Formula & Symmetry & Case & Functional & Remark & Result \\
\hline
Nb2Ti3Cu2O12 & P-1, #2 & - & HSE06, of the electrons alone, at long wavelengths & - & refr. index 2.223; refractive index anisotropy (Δn) 0.135 \\
Ca2RhO3 & Immm & - & DFT-r2SCAN & - & Rh 4d PDOS per atom integrated over occupied states 7.6; Rh 4d-band center vs. E_F (occupied states) -2.64 eV; O 2p PDOS per atom integrated over occupied states 5.2; O 2p-band center vs. E_F (occupied states) -3.99 eV \\
NbRbCsF6 & P-31c, #163 & - & DFT-r2SCAN & - & V/N 21.1 Å³ per atom \\
ErKO2 & R-3m, #166 & - & DFT-PBEsol & doubtful & electronic density of states near the Fermi level (within about 0.4 eV) 1.200 states/eV per atom \\
Ti7ZrN8 & Fm-3m, #225 & dilute-limit Te incorporation & DFT-r2SCAN & - & enthalpy of solution of Te substituting for N 5.81 eV; ΔH_sol(Te on N site) at saturation 6.97 eV; volume change per Te atom substituting for N 22.4 Å3 \\
ErDyO2Br2 & P4mm, #99 & - & DFT-HSE06 & 4f levels left out & calculated smallest direct band-gap energy E_g,dir 5.56 eV \\
PdCuAs & F-43m, #216 & - & SOGGA & - & wavenumber of the lowest-lying optical phonon at the Brillouin zone centre (negative if imaginary) 139.8 cm⁻¹ \\
AuIn2/GaN(10-10) & - & - & DFT-r2SCAN & - & interfacial energy 1.53 J m-2 \\
C11H15N3OS & P-1 & - & r²SCAN+rVV10 & - & N 2p PDOS per atom integrated over occupied states 3.5; band center ε_2p − E_VBM of occupied N states -3.94 eV; S 3p PDOS per atom integrated over occupied states 3.8; band center ε_3p − E_VBM of occupied S states -2.74 eV \\
CaAg2F4 & Cmmm & - & DFT-r2SCAN & - & shear modulus G 11.1 GPa; E 30.5 GPa; Poisson's ratio ν 0.37; ρ 4.60 g cm⁻³; bulk modulus B 34.1 GPa; universal elastic anisotropy (A_U) 1.6 \\
GaAl4P5 & I-4 & - & DFT-PBEsol & doubtful & electron effective mass 0.32 m0 \\
Mo2WNb & Imm2, #44 & - & DFT-PBEsol & - & ρ(300 K) 4.4 μΩ·cm \\
SnSiGe3 & C2/m & - & DFT-r2SCAN & - & ρ 4.967 g cm⁻³; mean nearest-neighbour (NN) spacing 2.456 Å; lattice parameter a 13.58 Å; length of lattice vector b 4.099 Å; c-axis lattice parameter 10.03 Å; β angle of the conventional unit cell 119.2 ° \\
BaAg2SiSe2S2 & Fmm2 & - & r²SCAN+rVV10 & - & band center ε_4p − E_VBM of occupied Se states -3.37 eV; S 3p PDOS per atom integrated over occupied states 4.9; band center ε_3p − E_VBM of occupied S states -3.71 eV \\
BNbO4 & I-4 & - & DFT-PBEsol & - & ΔH_f -2.53 eV atom⁻¹ \\
InBiTe3 & P2_1/m, #11 & conduction-band electrons & HSE06+SOC & - & S (600 K, doping 1e+18 cm⁻³) -127 μV/K; S (600 K, doping 1e+19 cm⁻³) -217 μV/K; S (600 K, doping 1e+20 cm⁻³) -110 μV/K \\